[r²SCAN + SOC] BiMgO3 (space group P21/c): thermoelectric power of the undoped crystal at 900 K = -380 μV/K
[r²SCAN + SOC] CdGaON (space group Pca21) (remark: The undoped crystal's own electrons and holes change the coefficient by 10 μV/K or more up to 10¹⁸ per cm³ at 900 K, and the second set's often at heavier doping and lower temperature too. Those values hang on the gap, and on giving electrons and holes the same relaxation time. r2SCAN usually makes a gap too narrow. HSE06 gives these bands a gap of 1.64 eV): undoped a-axis Seebeck coefficient at 600 K = -541 μV/K, undoped a-axis Seebeck coefficient at 900 K = -354 μV/K, Seebeck coefficient along b at zero doping and T = 600 K = -692 μV/K, Seebeck coefficient along b at zero doping and T = 900 K = -479 μV/K, intrinsic c-axis thermopower at 600 K = -483 μV/K, intrinsic c-axis thermopower at 900 K = -313 μV/K
[r²SCAN + SOC] Hg3AsS4Cl (space group No. 186): undoped a-axis Seebeck coefficient at 900 K = -968 μV/K
[r²SCAN + SOC] Al2Fe3Si3 (space group No. 2) (remark: The undoped crystal's own electrons and holes change the coefficient by 10 μV/K or more up to 10¹⁹ per cm³ at 600 K and up to 10²⁰ at 900 K, and the second set's often at heavier doping and lower temperature too. Those values hang on the gap, and on giving electrons and holes the same relaxation time. HSE06 gives these bands a gap of 1.00 eV): S (undoped, third-best conducting axis, 600 K) = 82 μV/K, S (undoped, third-best conducting axis, 900 K) = 48 μV/K
[r²SCAN + SOC] Ba3SiO (space group No. 62) (remark: The undoped crystal's own electrons and holes change the coefficient by 10 μV/K or more up to 10¹⁹ per cm³ at 600 K and up to 10²⁰ at 900 K, and the second set's often at heavier doping and lower temperature too. Those values, of which some even have their sign reversed, hang on the gap, and on giving electrons and holes the same relaxation time. r2SCAN usually makes a gap too narrow. HSE06 gives these bands a gap of 0.60 eV): thermoelectric power of the undoped crystal at 300 K = -163 μV/K, thermoelectric power of the undoped crystal at 600 K = -37 μV/K, thermoelectric power of the undoped crystal at 900 K = -18 μV/K
[HSE06 + SOC] PtP2S6 (space group No. 5): thermoelectric power of the undoped crystal at 900 K = -116 μV/K
[HSE06 + SOC] AuAgO2 (space group No. 14): thermoelectric power of the undoped crystal at 900 K = -427 μV/K
[r²SCAN + SOC] monoclinic silver orthovanadate (remark: The undoped crystal's own electrons and holes change the coefficient by 10 μV/K or more up to 10¹⁸ per cm³ at 900 K, and the second set's often at heavier doping and lower temperature too. Those values hang on the gap, and on giving electrons and holes the same relaxation time. r2SCAN usually makes a gap too narrow. HSE06 gives these bands a gap of 2.03 eV): thermoelectric power of the undoped crystal at 900 K = -130 μV/K
[r²SCAN + SOC] Ge2Sb2Se5 (space group P-3m1) (remark: The undoped crystal's own electrons and holes change the coefficient by 10 μV/K or more up to 10²⁰ per cm³ at 300 K, up to 10²⁰ at 600 K and up to 10²⁰ at 900 K, and the second set's often at heavier doping and lower temperature too. Those values, of which some even have their sign reversed, hang on the overlap, and on giving electrons and holes the same relaxation time. r2SCAN can close a real gap. HSE06 gives these bands no gap): thermoelectric power of the undoped crystal at 300 K = -3 μV/K, thermoelectric power of the undoped crystal at 600 K = -19 μV/K, thermoelectric power of the undoped crystal at 900 K = -29 μV/K
[r²SCAN + SOC] ZnTe (zinc telluride) (space group No. 186): thermoelectric power of the undoped crystal at 900 K = -570 μV/K
[r²SCAN + SOC] HgZn3Se4 (space group Pmn21): undoped a-axis Seebeck coefficient at 600 K = -656 μV/K, undoped a-axis Seebeck coefficient at 900 K = -446 μV/K, Seebeck coefficient along b at zero doping and T = 600 K = -702 μV/K, Seebeck coefficient along b at zero doping and T = 900 K = -460 μV/K, intrinsic c-axis thermopower at 600 K = -782 μV/K, intrinsic c-axis thermopower at 900 K = -512 μV/K
[r²SCAN + SOC] HgMgSi2P4 (space group No. 82): undoped a-axis Seebeck coefficient at 900 K = -569 μV/K, intrinsic c-axis thermopower at 900 K = -378 μV/K
[r²SCAN + SOC] PtBaAs (space group No. 198) (remark: The undoped crystal's own electrons and holes change the coefficient by 10 μV/K or more up to 10²¹ per cm³ at 300 K, up to 10²¹ at 600 K and up to 10²¹ at 900 K, and the second set's often at heavier doping and lower temperature too. Those values, of which some even have their sign reversed, hang on the overlap, and on giving electrons and holes the same relaxation time. r2SCAN can close a real gap. HSE06 gives these bands no gap): thermoelectric power of the undoped crystal at 300 K = 22 μV/K, thermoelectric power of the undoped crystal at 600 K = 9 μV/K, thermoelectric power of the undoped crystal at 900 K = -8 μV/K
[HSE06 + SOC] rhombohedral barium bismuthate (space group No. 148): thermoelectric power of the undoped crystal at 600 K = -194 μV/K, thermoelectric power of the undoped crystal at 900 K = -131 μV/K
[r²SCAN + SOC] Ru2Ge3 (space group No. 116) (remark: The undoped crystal's own electrons and holes change the coefficient by 10 μV/K or more up to 10¹⁸ per cm³ at 600 K and up to 10¹⁹ at 900 K, and the second set's often at heavier doping and lower temperature too. Those values hang on the gap, and on giving electrons and holes the same relaxation time. HSE06 gives these bands a gap of 0.78 eV): undoped a-axis Seebeck coefficient at 300 K = 347 μV/K, undoped a-axis Seebeck coefficient at 600 K = 170 μV/K, undoped a-axis Seebeck coefficient at 900 K = 107 μV/K, intrinsic c-axis thermopower at 300 K = 805 μV/K, intrinsic c-axis thermopower at 600 K = 414 μV/K, intrinsic c-axis thermopower at 900 K = 286 μV/K
[HSE06 + SOC] Sn3Bi2Te2S4 (space group No. 166): undoped a-axis Seebeck coefficient at 300 K = -60 μV/K, undoped a-axis Seebeck coefficient at 600 K = -30 μV/K, undoped a-axis Seebeck coefficient at 900 K = -19 μV/K